crystal; space group; functional; result
InZnZrHf; I4/mmm; HSE; "unit cell volume 319.9 Å³; number of formula units Z 4"
orthorhombic FeLuO3; Pnma; rev-vdW-DF2; "unit cell volume (20 atoms) 218.2 Å³; volume per atom 10.91 Å³"
Al5MoTi2; Pmm2; r2SCAN+rVV10; "unit cell volume 123.3 Å³; number of atoms in the cell 8"
C12H14N4O2; P21/c; HSE06+D3; "unit cell volume 563.1 Å³; number of atoms in the cell 64"